First-principles data

## RbPt(PO₄)₂ in P-3
r²SCAN results
magnitude of the Pt spin magnetic moment with spin-orbit coupling: 0.15 μB
total spin magnetization with SOC: 0.64 μB per formula unit

## Na₂YOsO₆ in P2₁/c
r²SCAN results
magnitude of the Os spin magnetic moment with spin-orbit coupling: 0.26 μB

## Ta₂CoB₂ in P4/mbm
r²SCAN results
magnitude of the Co spin magnetic moment with spin-orbit coupling: 1.63 μB

## Ba₂CrTaS₆ in Fm-3m
r²SCAN results
magnitude of the Cr spin magnetic moment with spin-orbit coupling: 2.66 μB

## PbCu₂(SeO₃)₃ in P-1
r²SCAN+U results
magnitude of the Cu spin magnetic moment with spin-orbit coupling: 0.71 μB

## C₈H₁₆Cl₂O₄Pu in P-1
r²SCAN+rVV10 results
magnitude of the Pu spin magnetic moment with spin-orbit coupling: 1.49 μB
total spin magnetization with SOC: 1.86 μB per formula unit

## Eu₂PtSi₃ in P6/mmm
r²SCAN results
magnitude of the Eu spin magnetic moment with spin-orbit coupling: 6.69 μB
total spin magnetization with SOC: 6.90 μB per formula unit

## Cs₃Ce₃ThTe₈ in R-3m
r²SCAN+rVV10 results
magnitude of the Ce spin magnetic moment with spin-orbit coupling: 1.03 μB
total spin magnetization with SOC: 2.98 μB per formula unit

## Sr2AgPbCl8 in P-1
r²SCAN+rVV10 results
magnitude of the Ag spin magnetic moment with spin-orbit coupling: 0.38 μB

## BaSrAmSbO₆ in P-1
r²SCAN results
magnitude of the Am spin magnetic moment with spin-orbit coupling: 5.15 μB
total spin magnetization with SOC: 5.83 μB per formula unit

## YbAu₂ in I4/mmm
r²SCAN results
magnitude of the Yb spin magnetic moment with spin-orbit coupling: 0.24 μB

## CrSnRuO6 in P42nm
r²SCAN+U results
magnitude of the Cr spin magnetic moment with spin-orbit coupling: 2.32 μB
magnitude of the Ru spin magnetic moment with spin-orbit coupling: 1.50 μB

## HfMn₆Al₆ in Imm2
r²SCAN results
magnitude of the Hf spin magnetic moment with spin-orbit coupling: 0.15 μB
magnitude of the Mn spin magnetic moment with spin-orbit coupling: 2.94 μB

## Sc₈SnSb₅ in I-4
r²SCAN results
magnitude of the Sc spin magnetic moment with spin-orbit coupling: 0.42 μB
total spin magnetization with SOC: 5.00 μB per formula unit

## Ce2O2IBr in P4mm
r²SCAN+U results
magnitude of the Ce spin magnetic moment with spin-orbit coupling: 0.93 μB
total spin magnetization with SOC: 1.98 μB per formula unit

## LuCmTe₃ in Cmcm
r²SCAN+rVV10 results
Cm spin moment magnitude (with SOC): 6.70 μB